Simulation summary

Q: What does PBEsol+D3(BJ) give for In [Pm-3n]?
A: The unit cell volume is 196.6 Å³, the number of atoms in the cell is 8 and the volume per atom is 24.58 Å³.

Q: What does r²SCAN+rVV10 give for Ca3Au2Bi2 [Immm]?
A: The unit cell volume is 393.7 Å³ and the number of atoms in the cell is 14.

Task: estimate the PET-OMat-S (machine-learned potential) result for Al₃CuNi [P3m1].
Answer: volume of the unit cell (5 atoms) 71.23 Å³ and volume per atom 14.25 Å³

Q: What does BLYP give for Nb3Se5Cl7 [P21/m] (remark: it relaxed far from the starting structure)?
A: The unit-cell volume (Z = 2) is 2240 Å³.

Q: What does PET-MAD-S 1.6 (machine-learned potential) give for Al₃GaP₂Sb₂ [P4̄m2]?
A: The cell volume V is 196.4 Å³ and the number of formula units Z is 1.

Task: estimate the r²SCAN result for NbCu2CoAl2 [Pmma].
Answer: unit cell volume (12 atoms) 156.6 Å³

Q: What does PBEsol give for Al₂Cu₃ [C2/m]?
A: The volume of the conventional unit cell is 124.9 Å³, the number of atoms in the cell is 10 and the volume per atom is 12.49 Å³.

Q: What does r²SCAN give for LiNbO2 [P63/mmc]?
A: The volume of the conventional unit cell (Z = 2) is 76.16 Å³.

Task: estimate the r²SCAN result for Ni₃Mo₄ [P6/mmm].
Answer: cell volume (7 atoms) 92.87 Å³

Task: estimate the r²SCAN result for NbAgSrO₄ [Cmme].
Answer: cell volume V 418.9 Å³ and number of atoms in the cell 28

Task: estimate the PBEsol result for HfNb3CN3 [Amm2].
Answer: volume of the unit cell 174.0 Å³ and number of formula units Z 2

Q: What does r²SCAN+rVV10 give for Ac₄N₂Te₂S [C2/m]?
A: The unit-cell volume is 525.1 Å³, the number of atoms in the cell is 18 and the volume per atom is 29.17 Å³.

Q: What does PBE+D3 give for BaSi2 [P6/mmm]?
A: The cell volume is 73.49 Å³ and the number of formula units Z is 1.

Task: estimate the PET-OMat-S (machine-learned potential) result for TiNbGeSi₃ [C2].
Answer: unit cell volume 179.4 Å³ and number of formula units Z 2

Q: What does r²SCAN+rVV10 give for C₆H₁₅BaO₁₃P₃ [P1̄]?
A: The unit-cell volume is 756.2 Å³, the number of formula units Z is 2 and the volume per atom is 9.950 Å³.

Task: estimate the r²SCAN result for eta-Zn₃Zr₃O.
Answer: volume of the conventional unit cell (Z = 16) 1763 Å³ and volume per atom 15.74 Å³

Task: estimate the PBEsol result for HgMgO₂ [Pmn2₁].
Answer: cell volume 114.0 Å³ and number of formula units Z 2

Task: estimate the r²SCAN result for Cu₂ScLiSb₂ [P3̄m1].
Answer: volume of the unit cell 109.5 Å³ and number of atoms in the cell 6

Q: What does r²SCAN give for InScN₂ [R3̄m]?
A: The unit cell volume (hexagonal axes) is 144.8 Å³, the number of atoms in the cell is 12 and the volume per atom is 12.07 Å³.

Q: What does r²SCAN give for WZrSi [Ima2]?
A: The unit cell volume is 199.2 Å³ and the number of formula units Z is 4.

Q: What does MACE-MPA-0 (machine-learned potential) give for La₂Si₃N₄O₃ [P4̄2₁m]?
A: The volume of the unit cell is 313.8 Å³, the number of formula units Z is 2 and the volume per atom is 13.08 Å³.

Task: estimate the HSEsol result for SrZn2GaGe [Fmm2].
Answer: volume of the conventional unit cell 393.5 Å³, number of atoms in the cell 20 and volume per atom 19.67 Å³

Task: estimate the LDA result for TaRb₃SeTe₃ [R3m].
Answer: unit-cell volume (hexagonal axes) 893.7 Å³ and number of atoms in the cell 24

Task: estimate the r²SCAN result for Zr₂BS [P6₃/mmc].
Answer: unit-cell volume (8 atoms) 132.3 Å³

Task: estimate the r²SCAN result for AlHf₇C₂N₂ [Pmm2].
Answer: cell volume V 182.9 Å³ and number of formula units Z 1

Task: estimate the r²SCAN+rVV10 result for BeSiAsP [Cc].
Answer: unit cell volume (16 atoms) 282.4 Å³

Q: What does r²SCAN+rVV10 give for InBi₂Te₄ [R3̄m]?
A: The unit cell volume (hexagonal axes) is 706.0 Å³, the number of atoms in the cell is 21 and the volume per atom is 33.62 Å³.

Task: estimate the r²SCAN+D3(BJ) result for NbTa₃Pt₄ [I4/mmm].
Answer: volume of the conventional unit cell 254.8 Å³ and number of atoms in the cell 16

Q: What does AM05 give for GaCe₃N [Pm3̄m]?
A: The unit-cell volume (Z = 1) is 107.8 Å³ and the volume per atom is 21.57 Å³.

Q: What does HSE06 give for PtHf₆C₄ [Cmcm]?
A: The unit-cell volume is 642.4 Å³, the number of formula units Z is 4 and the volume per atom is 14.60 Å³.

Q: What does PBEsol give for IrCs₂ClBr₅ [I4mm]?
A: The conventional cell volume (Z = 2) is 576.3 Å³ and the volume per atom is 32.02 Å³.

Task: estimate the LDA result for hafnium germanate (HfGeO₄) [I4₁/amd].
Answer: conventional cell volume 273.1 Å³ and number of formula units Z 4